With r²SCAN + SOC, we obtain for electrons in NbCu$_3$Te$_3$S [R3m] (remark: The undoped crystal's own electrons and holes change the coefficient by 10 μV/K or more up to 10¹⁸ per cm³ at 900 K, and the second set's often at heavier doping and lower temperature too. Those values hang on the gap, and on giving electrons and holes the same relaxation time. r2SCAN usually makes a gap too narrow. HSE06 gives these bands a gap of 1.39 eV) an absolute Seebeck coefficient S(T = 600 K) at doping level N = 1e+18 cm⁻³ of -689 μV K⁻¹, an absolute Seebeck coefficient S(T = 600 K) at doping level N = 1e+19 cm⁻³ of -491 μV K⁻¹, an absolute Seebeck coefficient S(T = 600 K) at doping level N = 1e+20 cm⁻³ of -295 μV K⁻¹ and an absolute Seebeck coefficient S(T = 600 K) at doping level N = 1e+21 cm⁻³ of -114 μV K⁻¹.

With HSE06 + SOC, we obtain for holes in ScPSe2S2 [P-1] an absolute Seebeck coefficient S(T = 600 K) at doping level N = 1e+18 cm⁻³ of 721 μV K⁻¹, an absolute Seebeck coefficient S(T = 600 K) at doping level N = 1e+19 cm⁻³ of 522 μV K⁻¹, an absolute Seebeck coefficient S(T = 600 K) at doping level N = 1e+20 cm⁻³ of 326 μV K⁻¹ and an absolute Seebeck coefficient S(T = 600 K) at doping level N = 1e+21 cm⁻³ of 148 μV K⁻¹.

Calculations on electrons in Cu2O3 [Fdd2] with HSE06 + SOC yield an absolute Seebeck coefficient S(T = 600 K) at doping level N = 1e+18 cm⁻³ of -686 μV K⁻¹, an absolute Seebeck coefficient S(T = 600 K) at doping level N = 1e+19 cm⁻³ of -488 μV K⁻¹, an absolute Seebeck coefficient S(T = 600 K) at doping level N = 1e+20 cm⁻³ of -293 μV K⁻¹ and an absolute Seebeck coefficient S(T = 600 K) at doping level N = 1e+21 cm⁻³ of -116 μV K⁻¹.

Calculations on holes in CaH$_2$P$_2$O$_7$ [C2/c] with HSE06 + SOC (remark: The holes are so heavy that they may hop rather than move in bands, which the calculation assumes) yield an absolute Seebeck coefficient S(T = 600 K) at doping level N = 1e+18 cm⁻³ of 820 μV K⁻¹, an absolute Seebeck coefficient S(T = 600 K) at doping level N = 1e+19 cm⁻³ of 622 μV K⁻¹, an absolute Seebeck coefficient S(T = 600 K) at doping level N = 1e+20 cm⁻³ of 423 μV K⁻¹ and an absolute Seebeck coefficient S(T = 600 K) at doping level N = 1e+21 cm⁻³ of 226 μV K⁻¹.

Calculations on electrons in LiSi$_2$N$_3$ [Cmc2$_1$] with HSE06 + SOC yield an absolute Seebeck coefficient S(T = 600 K) at doping level N = 1e+18 cm⁻³ of -671 μV K⁻¹, an absolute Seebeck coefficient S(T = 600 K) at doping level N = 1e+19 cm⁻³ of -475 μV K⁻¹, an absolute Seebeck coefficient S(T = 600 K) at doping level N = 1e+20 cm⁻³ of -296 μV K⁻¹ and an absolute Seebeck coefficient S(T = 600 K) at doping level N = 1e+21 cm⁻³ of -158 μV K⁻¹.

Calculations on electrons in HfGeTe [P4/nmm] with r²SCAN + SOC (remark: The undoped crystal's own electrons and holes change the coefficient by 10 μV/K or more up to 10²¹ per cm³ at 300 K, up to 10²¹ at 600 K and up to 10²¹ at 900 K, and the second set's often at heavier doping and lower temperature too. Those values, of which some even have their sign reversed, hang on the overlap, and on giving electrons and holes the same relaxation time. r2SCAN can close a real gap. HSE06 gives these bands no gap) yield an absolute Seebeck coefficient S(T = 600 K) at doping level N = 1e+18 cm⁻³ of -5 μV K⁻¹, an absolute Seebeck coefficient S(T = 600 K) at doping level N = 1e+19 cm⁻³ of -5 μV K⁻¹ and an absolute Seebeck coefficient S(T = 600 K) at doping level N = 1e+21 cm⁻³ of 1 μV K⁻¹.

Calculations on holes in SnPtSe$_4$ [P2/m] with HSE06 + SOC yield an absolute Seebeck coefficient S(T = 600 K) at doping level N = 1e+18 cm⁻³ of 524 μV K⁻¹, an absolute Seebeck coefficient S(T = 600 K) at doping level N = 1e+19 cm⁻³ of 329 μV K⁻¹, an absolute Seebeck coefficient S(T = 600 K) at doping level N = 1e+20 cm⁻³ of 152 μV K⁻¹ and an absolute Seebeck coefficient S(T = 600 K) at doping level N = 1e+21 cm⁻³ of 44 μV K⁻¹.

With HSE06 + SOC, we obtain for holes in La4N2Te2S [C2/m] an absolute Seebeck coefficient S(T = 600 K) at doping level N = 1e+18 cm⁻³ of 574 μV K⁻¹, an absolute Seebeck coefficient S(T = 600 K) at doping level N = 1e+19 cm⁻³ of 378 μV K⁻¹, an absolute Seebeck coefficient S(T = 600 K) at doping level N = 1e+20 cm⁻³ of 200 μV K⁻¹ and an absolute Seebeck coefficient S(T = 600 K) at doping level N = 1e+21 cm⁻³ of 76 μV K⁻¹.